Computed values

Within r²SCAN+rVV10, Sr₂SnBi₂ in P4/mbm is found to have an ε′(633 nm) of -0.43 and an ε″(633 nm) of 14. Within r2SCAN meta-GGA, Ca₅Sn₃ in P6₃/mcm is found to have an ε′(633 nm) of 4.8 and an ε″(633 nm) of 17. Within r2SCAN meta-GGA, Zr5AgIn3 in P63/mcm is found to have an ε′(633 nm) of -2.1 and an ε″(633 nm) of 16. Within r2SCAN meta-GGA, Ca₂Cu₁₅Ag₂ in R3̄m is found to have an ε′(633 nm) of -11 and an ε″(633 nm) of 8.0. Within r2SCAN meta-GGA, NiPd₃Ge₄ in Pm is found to have an ε′(633 nm) of 2.2 and an ε″(633 nm) of 23. Within r2SCAN meta-GGA, Sc₃IrPd₂Al₃ in P6̄2m is found to have an ε′(633 nm) of -2.4 and an ε″(633 nm) of 19. NbPd₆Ag in P4/mmm was studied in r2SCAN meta-GGA, where its ε′(633 nm) equals -3.1 and its ε″(633 nm) equals 42. HfNi₃Pt₄ in I4/mmm was studied in r2SCAN meta-GGA, where its ε′(633 nm) equals -0.11 and its ε″(633 nm) equals 21. Within r2SCAN meta-GGA, Ca₂Cu₂Al in C2/c is found to have an ε′(633 nm) of -12 and an ε″(633 nm) of 12. Ca₂Zn₃Al₅ in Ibam was studied in r2SCAN meta-GGA, where its ε′(633 nm) equals 2.4 and its ε″(633 nm) equals 25. Ag₅Zn₇ in C2/m was studied in r2SCAN meta-GGA, where its ε′(633 nm) equals -15 and its ε″(633 nm) equals 15. Within r2SCAN meta-GGA, CoCu in R-3m is found to have an ε′(633 nm) of -13 and an ε″(633 nm) of 19. Within r2SCAN meta-GGA, Ag5ZnGa4 in C2/m is found to have an ε′(633 nm) of -20 and an ε″(633 nm) of 26. Within r2SCAN meta-GGA, Rh₇Sn₃B₂ in Cmmm is found to have an ε′(633 nm) of -3.1 and an ε″(633 nm) of 27. SrRhZnGe₂ in I4̄m2 was studied in r2SCAN meta-GGA, where its ε′(633 nm) equals 4.5 and its ε″(633 nm) equals 8.2. Within r2SCAN meta-GGA, MnGaGe in I4/mmm is found to have an ε′(633 nm) of 1.6 and an ε″(633 nm) of 18. Within r2SCAN meta-GGA, ScMnRuSi₂ in I4̄m2 is found to have an ε′(633 nm) of 1.3 and an ε″(633 nm) of 22. Within r²SCAN+U, CuMg₆CoO₈ in P4/mmm is found to have an ε′(633 nm) of 1.4 and an ε″(633 nm) of 1.3. La₈IrCu₂ in C2/m was studied in r2SCAN meta-GGA, where its ε′(633 nm) equals -10 and its ε″(633 nm) equals 23. Within r2SCAN meta-GGA, BiReO₄ in Cmcm is found to have an ε′(633 nm) of -2.9 and an ε″(633 nm) of 6.1. Within r2SCAN meta-GGA, Ti3Co2Zn3 in P-62m is found to have an ε′(633 nm) of 3.4 and an ε″(633 nm) of 27. Within r2SCAN meta-GGA, ScCoRh2B in P4/mmm is found to have an ε′(633 nm) of 13 and an ε″(633 nm) of 27. Ca3AuN in Pnma was studied in r2SCAN meta-GGA, where its ε′(633 nm) equals 0.44 and its ε″(633 nm) equals 2.4. Within r2SCAN meta-GGA, Ba₂Ta₅O₉ in P4/mmm is found to have an ε′(633 nm) of 1.6 and an ε″(633 nm) of 6.6.